TlCdO(AsO4) (C2/c)
functional: r2SCAN
mean atomic volume: 14 Å3/atom

MgAgZn (Immm)
functional: r2SCAN
λ_dip (reflectance): 620 nm
reflectivity at the dip wavelength: 69 %